DFT results

YTiSi2O7 in C2 / r2SCAN+U and HSE06 / elastic constant C$_{11}$ 334 GPa / elastic constant C$_{12}$ 106 GPa / elastic constant C$_{13}$ 125 GPa / elastic constant C$_{22}$ 205 GPa / elastic constant C$_{23}$ 124 GPa / elastic constant C$_{33}$ 218 GPa
Sr3B2S6 in C2/c, F on S's site, site 8f at 0.22 0.31 0.78 / r2SCAN with HSE06 band edges / transition level ε(0/+) measured from the VBM 2.40 eV / transition level ε(0/+) measured down from the CBM 0.91 eV
tetragonal Cu1 In1 Se2 in I$\bar{4}$2m, tetragonal, 300 K / r2SCAN+rVV10 / cubic anharmonic force as a percentage of the harmonic force at classical thermal displacements 22 / Γ$_{4ph}$ as a percentage of Γ$_{total}$ for heat-carrying phonons 22 / coherences' conductivity κ$_C$ as a percentage of total lattice thermal conductivity 5
tetragonal Ge1 La2 Lu2 O1 Si1 in I4mm, tetragonal, 1:1 superlattice / DFT-r2SCAN / cell volume per atom 23.2 A^3/atom
rhombohedral Ca1 Mg1 Se2 in R$\bar{3}$m, rhombohedral / DFT-PBEsol / static dielectric constant 14.1
cubic B1 Ir6 Zr2 in Fm$\bar{3}$m, cubic, (111) facet / DFT-r2SCAN / surface energy γ 2.56 J/m²
orthorhombic Ba2 S4 Si1 in Pnma, orthorhombic, p-type conduction / HSE06 with spin–orbit coupling / largest ratio of power factor to scattering time at 300 K 23 ×10¹⁰ W/(m K² s) / largest ratio of power factor to scattering time at 600 K 38 ×10¹⁰ W/(m K² s) / largest ratio of power factor to scattering time at 900 K 44 ×10¹⁰ W/(m K² s)
cubic La6 Ni1 Sn2 in Fm$\bar{3}$m, cubic / DFT-r2SCAN / plasma frequency ω$_p$ 2.98 eV / RMS Fermi velocity 3.44 ×10⁵ m/s / electrical resistivity times electron MFP 20.4 ×10⁻¹⁶ Ω m²
monoclinic Cl4 In1 Mn1 Tl1 in P2$_1$/m, monoclinic / r2SCAN+U+rVV10 shifted to the HSE06 gap / refractive index in the long-wavelength limit 1.99 / high-frequency relative permittivity 3.97 / refractive index n (λ = 589 nm) 2.06 / long-wavelength birefringence 0.074 / optical birefringence at 589 nm 0.083 / ν$_d$ 19
monoclinic Br8 Tl2 V3 in C2/m, monoclinic / r2SCAN+U+rVV10 / spontaneous magnetization 0.088 T
orthorhombic Bi1 Cu3 Fe1 O12 Sr3 Y2 in Amm2, orthorhombic / r2SCAN+U / first-neighbor distance r(Fe–O) 1.89 Å / first-neighbor distance r(Cu–O) 1.91 Å / first-neighbor distance r(Bi–O) 2.09 Å / first-neighbor distance r(Y–O) 2.33 Å / first-neighbor distance r(Sr–O) 2.41 Å
Tl2CeNp2S6 in C2/m / r2SCAN+rVV10 / spontaneous magnetization 0.29 T
monoclinic Ba1 F6 Ge2 in C2/c, monoclinic / DFT-r2SCAN / V$_{zz}$ at the Ba nucleus 3.77 ×10²¹ V/m² / asymmetry parameter η of the Ba EFG tensor 0.73 / absolute value of the nuclear quadrupole coupling constant of barium 21.5 MHz / highest nuclear quadrupole resonance frequency of barium 11.7 MHz / V$_{zz}$ at the Ge nucleus -19.2 ×10²¹ V/m² / asymmetry parameter η of the Ge EFG tensor 0.12
CdRu2Al3 in P4/mmm / PET-OMAD-S (machine-learned potential) / elastic constant C$_{44}$ 83.68 GPa / Voigt-Reuss-Hill Poisson ratio ν$_{VRH}$ 0.275 / polycrystalline P-wave velocity 5.715 km s⁻¹ / isotropic aggregate V$_S$ 3.186 km s⁻¹ / θ$_D$ from elastic constants 431.6 K
InTi4N2S in P-6m2 / DFT-r2SCAN / phonon energy at which the cumulative resistivity at 77 K reaches 50% of its total 25 meV
cubic Be1 Fe1 Ir2 in Fm$\bar{3}$m, cubic / DFT-r2SCAN / theoretical density 15.19 g/cm^3 / decomposition energy (negative if stable) 22 meV atom⁻¹ / E$_{coh}$ 6.05 eV per atom / density of states at the Fermi level 0.35 per eV per atom
P63/mmc Zr(0001) on P-3m1 Nd2O2S(0001) / r2SCAN+rVV10 with HSE06 band edges (remark: this method failed a lab check: a barrier's change between two metals on one substrate; 4f levels left out) / E$_c$ − E$_F$ at the interface 0.696 eV / E$_F$ − E$_v$ at the interface 3.20 eV
monoclinic Ca3 La2 Pd2 in C2/m, monoclinic / DFT-r2SCAN / theoretical density 4.61 g/cm^3
amorphous lanthanum-silicon-oxygen (18.2 at.% La, 18.2 at.% Si and 63.6 at.% O), $\mathrm{Ce_{La}}$, avg. over sites / DFT-HSE06 (remark: this method missed its lab check; a learned potential made the glass; only 1 of 6 sites gave a value) / vertical level position in the gap measured from E$_V$, charge change -1 to 0 4.61 eV / vertical charge transition level below the CBM, charge -1 to 0 1.56 eV
monoclinic Cr3 Mn1 V6 in P2$_1$/m, monoclinic / DFT-r2SCAN / vanadium 3d density of states at the Fermi energy per eV per vanadium atom 0.68 / chromium 3d density of states at the Fermi energy per eV per chromium atom 0.55 / manganese 3d density of states at the Fermi energy per eV per manganese atom 0.37
tetragonal Fe1 La2 Sr1 Y1 in P4/mmm, tetragonal / DFT-r2SCAN / first-neighbor distance r(La–Fe) 2.78 Å / first-neighbor distance r(Y–Fe) 2.86 Å / first-neighbor distance r(Sr–Y) 3.94 Å
trigonal O6 Ru1 Sb1 Sr1 in P312, trigonal, 600 K / DFT-r2SCAN / 50% thermal conductivity accumulation frequency at 100 nm grain size 78 cm⁻¹ / 90% thermal conductivity accumulation frequency at 100 nm grain size 260 cm⁻¹
tetragonal Mg1 N4 Sc2 Zr1 in P4/mmm, tetragonal / DFT-r2SCAN / bulk elastic modulus 207 GPa
a-Si$_{0.66}$Zr$_{0.25}$Al$_{0.09}$O$_x$ / r2SCAN+rVV10 (remark: a learned potential made the glass) / density (d) 3.055 g/cm^3 / Young's modulus (Y) 74.856 GPa / ⟨CN_cation⟩ 4.414 / avg. bond length 1.776 Å / ΔE$_f$ -3.120 eV per atom
orthorhombic Ti5 V1 in Amm2, orthorhombic / DFT-r2SCAN / net magnetization 0.00 μB per atom
AgCuZrTe3 in C2/m / r2SCAN with spin–orbit coupling (remark: The undoped crystal's own electrons and holes change the coefficient by 10 μV/K or more up to 10¹⁸ per cm³ at 300 K, up to 10¹⁹ at 600 K and up to 10²⁰ at 900 K, and the second set's often at heavier doping and lower temperature too. Those values hang on the gap, and on giving electrons and holes the same relaxation time. r2SCAN usually makes a gap too narrow. HSE06 gives these bands a gap of 0.54 eV) / Seebeck coefficient S of the undoped material at 300 K along the principal axis of lowest conductivity 353 μV K⁻¹ / Seebeck coefficient S of the undoped material at 600 K along the principal axis of lowest conductivity 245 μV K⁻¹ / Seebeck coefficient S of the undoped material at 900 K along the principal axis of lowest conductivity 196 μV K⁻¹
RhSnS4 in C2/m / r2SCAN+rVV10 / real permittivity ε′ at 633 nm 8.7 / imaginary part of the relative permittivity at 633 nm 1.6
tetragonal Co2 Ge1 Sc5 in I4/mcm, tetragonal / DFT-r2SCAN / DOS at the Fermi level 0.77 per eV per atom
tetragonal Br1 Cl6 Cs2 Cu1 in I4/mmm, tetragonal / r2SCAN+rVV10 / first-neighbor distance r(Cu–Cl) 2.19 Å / first-neighbor distance r(Br–Cl) 2.39 Å / first-neighbor distance r(Cs–Cl) 3.75 Å
tetragonal Ag3 Ba2 Ga5 in P$\bar{4}$m2, tetragonal / DFT-r2SCAN / plasma frequency ω$_p$ 4.45 eV / RMS Fermi velocity 6.57 ×10⁵ m/s / electrical resistivity times electron MFP 17.2 ×10⁻¹⁶ Ω m² / lowest Drude plasma frequency 2.67 eV / Drude plasma energy (maximum over directions) 5.11 eV / ρ$_{0λ}$ along the best axis 13.2 ×10⁻¹⁶ Ω m²
monoclinic Au1 La4 Se1 Te2 in P2/m, monoclinic / r2SCAN+rVV10 / ε$_2$ at 0.5 eV excluding the intraband (Drude) term 41 / ε$_2$ at 0.75 eV excluding the intraband (Drude) term 31 / ε$_2$ at 1 eV excluding the intraband (Drude) term 20 / ε$_2$ at 1.25 eV excluding the intraband (Drude) term 15 / ε$_2$ at 1.5 eV excluding the intraband (Drude) term 11 / ε$_2$ at 2 eV excluding the intraband (Drude) term 4.5
LiLa2InS5 in Cmc21 / DFT-r2SCAN / S 3p electron count per atom (filled states) 4.8 / occupied S 3p band center relative to the valence band maximum -1.94 eV